Crystal; Symmetry; Functional; Result
Ta3TiN2; P3m1; PET-OMat-S (machine-learned potential); volume of the unit cell (Z = 1) 79.36 Å³
TiMnSb; P4/nmm; MS0; "volume of the unit cell (Z = 2) 101.9 Å³; volume per atom 16.98 Å³"
2H-TaS2; -; r2SCAN+D3(BJ); unit cell volume (6 atoms) 115.5 Å³
Y2Ir2Zn; Immm; DFT-r2SCAN; "conventional cell volume (Z = 2) 199.7 Å³; volume per atom 19.97 Å³"
Nd8(CN2)3N6; P2_1/m; DFT-HSE06; "cell volume 783.8 Å³; number of atoms in the cell 46"
AgNi2AlO4; I-42m; DFT-HSE06; unit cell volume (16 atoms) 189.9 Å³
LiBO2; Pmc2_1; DFT-r2SCAN; "cell volume V (Z = 2) 57.44 Å³; volume per atom 7.180 Å³"
GeSiCSn; P3m1; DFT-PBEsol; volume of the conventional unit cell (Z = 2) 141.9 Å³